Formula	Symmetry	System	Method	Result
tetragonal GaAl₂N₃	I4/mmm, no. 139	-0.8% biaxial strain in the (001) plane	PBEsol on HSE06 bands + SOC	mean mobility of electrons over crystal directions at 300 K 298.0 cm² V⁻¹ s⁻¹; μn (∥ strain plane, avg., 300 K) 332.3 cm² V⁻¹ s⁻¹; μe,⊥(300 K) along the strain-plane normal 229.4 cm² V⁻¹ s⁻¹; orientation-averaged mobility of holes at 300 K 114.9 cm² V⁻¹ s⁻¹; mean μp within the strained plane at T = 300 K 105.1 cm² V⁻¹ s⁻¹; p-type carrier mobility at 300 K, perpendicular to the plane of applied strain 134.4 cm² V⁻¹ s⁻¹
rhombohedral SrPtH₂	R3̄m, no. 166	-	PBEsol on HSE06 bands + SOC	mean mobility of electrons over crystal directions at 300 K 58.52 cm² V⁻¹ s⁻¹; electron mobility (⊥ c, 300 K) 80.88 cm² V⁻¹ s⁻¹; c-axis electron mobility at 300 K 13.82 cm² V⁻¹ s⁻¹; orientation-averaged mobility of holes at 300 K 21.70 cm² V⁻¹ s⁻¹; μh (⊥ c, 300 K) 29.60 cm² V⁻¹ s⁻¹; hole mobility μh along [001] at 300 K 5.883 cm² V⁻¹ s⁻¹